DFT-r2SCAN predicts that TiCr2Co9 (R3m) has a plasma frequency of 3.16 eV, a rms Fermi velocity of 2.34 ×10⁵ m/s, a resistivity times mean free path of 14.0 ×10⁻¹⁶ Ω m², a lowest plasma frequency of 2.82 eV, a highest plasma frequency of 3.74 eV and a resistivity times mean free path along best axis of 9.91 ×10⁻¹⁶ Ω m².
HISS predicts that Zr₄V₄SiGe₃ (Pm) has a volume of 16.4 Å³/atom.
DFT-r2SCAN predicts that the CdMnTe₂(11-20) surface (R3m) has a surface energy of 0.33 J/m2.
r2SCAN+rVV10 shifted to the HSE06 gap gives CaAu₂SiTe₄ (I222) a theoretical onset above band gap of 0.94 eV, an onset of direct absorption at 10 per μm of 2.49 eV, a direct absorption at 589 nm of 1.7 per μm and an efficiency of an ideal solar cell 0.5 μm thick by direct absorption of 14.6 %.
PET-MAD-S 1.6 (machine-learned potential) gives the Cu₂AlBS₄(100) surface (I-4) (12.7-Å-thick slab) (remark: doubtful: the cells may differ in a second way, such as a distortion that only some of them made, so their differences needn't come from the stated change) a surface energy of 1.09 J/m2.
DFT-r2SCAN predicts that AgAlSe₂ (P3m1) (-1.5% (0001) biaxial strain, out-of-plane dimension fixed) has a mean distance to the nearest neighbour of 2.526 Å, a shortest distance from Ag to its first shell of neighbours of 2.520 Å and a longest distance from Ag to its first shell of neighbours of 2.773 Å.
r2SCAN+rVV10 predicts that CaBr₂·6H₂O (P321) has an energy above hull of 0.0 meV/atom, a cohesive energy of 3.67 eV/atom and a density of 2.33 g/cm³. In experiments on it, the density is 2194 kg/m³, or 2.194 g/cm³ (297 K).
DFT-r2SCAN predicts that K₂Mo₃O₁₀ (C2/c) has a static permittivity of 8.5. Experimentally, it has a static permittivity of 5.6 (ceramic, microwave frequency, sintered at 520 °C).
r2SCAN+rVV10 predicts that SrN₂Br₂ (C2/m) has an energy above hull of 49 meV/atom, a cohesive energy of 4.32 eV/atom and a density of 2.83 g/cm³.
DFT-r2SCAN predicts that CuInTeS (Cc) has a Frohlich mass (hole) of 1.0 m_e and a Frohlich mass (electron) of 0.081 m_e.
phonons alone in r2SCAN, at 300 K gives Zr₃SiC (Cmcm) a mean free path of electrons at 300 K in r2SCAN, with any correction for spin-orbit coupling of 4.9 nm and a phonon-limited resistivity at 300 K of 31.81 μΩ cm.
DFT-PBEsol gives La₂PdPtGe₂N₂ (P-4m2) (uniaxial strain ∥ [110]: +0.8%) a volume of 17.2 Å³/atom.